r²SCAN predicts that SrCu2F6 (space group Fmmm) has a conventional cell volume of 484.6 Å³ and a number of formula units Z of 4.

r2SCAN+rVV10 gives Hg2Zn2Se3S (space group Pc) a unit cell volume (16 atoms) of 393.3 Å³ and a volume per atom of 24.58 Å³.

r2SCAN+U gives AgCoCrF6 (space group Pc) a unit-cell volume of 232.4 Å³, a number of formula units Z of 2 and a volume per atom of 12.91 Å³.

MACE-MPA-0 (machine-learned potential) gives LuAsO3 (space group R3m) a volume of the conventional unit cell (hexagonal axes) of 249.0 Å³, a number of formula units Z of 3 and a volume per atom of 16.60 Å³.

PET-OMAD-S (machine-learned potential) predicts that NbMo2Ge2Si4 (space group Fmm2) has a cell volume V of 509.6 Å³ and a number of formula units Z of 4.

r²SCAN gives Pd8Ge2As (space group C2/m) a unit cell volume (Z = 2) of 334.6 Å³ and a volume per atom of 15.21 Å³.

HSEsol predicts that BiMg2O2(PO4) (space group Cmcm) has a unit cell volume (40 atoms) of 482.0 Å³.

PET-MAD-S 1.6 (machine-learned potential) predicts that YSc2N3 (space group P-3m1) has a cell volume (Z = 1) of 74.36 Å³.

GFN1-xTB (tight binding) predicts that SnSi3 (space group R-3m) has a cell volume V (hexagonal axes) of 579.0 Å³ and a number of formula units Z of 6.

r²SCAN gives BaPtInSn2 (space group Imm2) a unit cell volume of 270.9 Å³, a number of formula units Z of 2 and a volume per atom of 27.09 Å³.

r2SCAN+rVV10 predicts that Cs3AgF4 (space group Immm) has a volume of the unit cell of 374.7 Å³ and a number of atoms in the cell of 16.

PBE+D3(BJ) predicts that sodium bismuth sulfide (space group R-3m) has a volume of the unit cell (hexagonal axes, Z = 3) of 278.0 Å³.

r²SCAN gives Au5In4Ge (space group P1) a cell volume V (10 atoms) of 213.4 Å³.

r2SCAN+SOC gives TiRh (space group Pmma) a unit cell volume (Z = 6) of 176.6 Å³.

GGA-PBEsol predicts that V6Ga2C (space group I4/mmm) has a cell volume of 224.9 Å³ and a number of atoms in the cell of 18.

HSE06 gives HfPtZn (space group P21/m) a unit cell volume (Z = 2) of 103.2 Å³ and a volume per atom of 17.20 Å³.